Cr1 Nb2 Rh1 (space group P4/mmm) by r²SCAN => permittivity at 633 nm (ε1) -2.6, permittivity at 633 nm (ε2) 38
Ag1 Bi1 Cs1 Rb1 (space group Ama2) by optB88-vdW => formation energy -0.46 eV/atom
Ni3(SeO3)3·H2O (space group P-1) by r2SCAN+U => electrons per atom (filled shells, Ni 3d) 8.2, band centre from the valence band top (filled shells, Ni 3d) -2.60 eV, electrons per atom (filled shells, H 1s) 0.4, band centre from the valence band top (filled shells, H 1s) -7.40 eV, electrons per atom (filled shells, Se 4p) 2.1, band centre from the valence band top (filled shells, Se 4p) -5.07 eV
Ba1 F8 Pb1 Sr2 (space group I4/mmm) by r²SCAN => shear modulus 30 GPa, Young's modulus 78 GPa
Ca2 Ge2 Rh1 Ru1 (space group P-4m2) by r²SCAN => reflectance (450 nm) 39 %, reflectance (550 nm) 47 %, reflectance (633 nm) 50 %, reflectance (650 nm) 50 %
MgMn2AuN (space group P4/mmm) by r²SCAN => permittivity at 633 nm (ε1) -0.27, permittivity at 633 nm (ε2) 12
CrTiTaO6 (space group P42nm) by r²SCAN => shear modulus 110 GPa, Young's modulus 285 GPa
Ba1 Cd1 I1 O6 (space group P312) by r²SCAN => volume 16.6 Å³/atom
non-crystalline As0.18P0.09Te0.21Se0.52 by r2SCAN with HSE06's shift (remark: a learned potential made the glass; this method failed a lab check: Tauc gap, between like materials) => computed Tauc gap 1.245 eV
Pd3 Zn10 (space group Cm) by r²SCAN => plasma frequency 4.88 eV, rms Fermi velocity 6.90 ×10⁵ m/s, resistivity times mean free path 15.2 ×10⁻¹⁶ Ω m², lowest plasma frequency 4.62 eV, highest plasma frequency 5.20 eV, resistivity times mean free path along best axis 14.1 ×10⁻¹⁶ Ω m²
Al2 Cu1 Ir2 Mn1 Zr2 (space group Fmm2) by r²SCAN => lattice constant a 8.714 Å, lattice constant b 8.795 Å, lattice constant c 12.66 Å, density 10.12 g/cm³, mean distance to the nearest neighbour 2.653 Å
F1 H4 K1 O4 (space group Pbca) by r²SCAN => electrons per atom (filled shells, K 3p) 6.0, band centre from the valence band top (filled shells, K 3p) -10.81 eV, electrons per atom (filled shells, O 2p) 4.5, band centre from the valence band top (filled shells, O 2p) -3.45 eV, electrons per atom (filled shells, H 1s) 0.3, band centre from the valence band top (filled shells, H 1s) -6.36 eV
InGaP2(001) (P-4m2) [zincblende (100)] deposited on Bi2O2S(110) (Pnnm) by r2SCAN+rVV10 with HSE06 band edges => valence offset (film less substrate) 0.78 eV
Ga2 Hf6 Zn1 (space group P-62m) by r²SCAN => wavelength (dip in reflectance) 570 nm, reflectance (dip in reflectance) 54 %
BaZnSn2 (space group Cmcm), (001) surface, ending in BaZnSn2 over BaZnSn2 by r²SCAN => tensile surface stress averaged over directions 0.9 N/m
C16H12Br2F2S2 (space group P-1) by HSE => computed least direct gap 3.96 eV, computed band gap with spin-orbit coupling 3.96 eV
Al7 As9 Ga2 (space group P6_3cm) by HSE => computed least direct gap 2.22 eV, computed band gap with spin-orbit coupling 2.11 eV
Ga1 Li3 O5 Si1 (space group Pna2_1) by r²SCAN => electron Frohlich coupling 1.96, electron polaron binding 173 meV, electron polaron mass 0.85 m_e, mean longitudinal polar phonon 86 meV
Sc5Sn2As (space group I4/mcm) by r²SCAN => states at the Fermi level 0.79 per eV per atom
SmNbO4 (samarium orthoniobate) (space group C2/c) by PBE0 => electronic permittivity 4.18
Co1 I1 S1 (space group C2/m) by r2SCAN+rVV10 => electron mass (at 12° from c) 0.47 m_e, electron mass (along b) 0.99 m_e, electron mass (at 12° from the normal to the bc plane) 2.1 m_e
Tl2C2O4 (space group P21/c) by r2SCAN+rVV10 => formation energy -1.15 eV/atom
In4 S3 (space group Pnnm) by r2SCAN+rVV10 => lattice thermal conductivity in its best direction at 300 K by the Boltzmann equation in r2SCAN 1.23 W/(m K)
La1 O3 Tl1 (space group P6_3/mmc) by GGA-PBEsol => lowest optical phonon at the zone centre (negative if imaginary) -71.36 cm⁻¹, mean electronic relative permittivity 5.449, long-wavelength refractive index (mean over directions) 2.334, birefringence (extraordinary less ordinary index) -0.011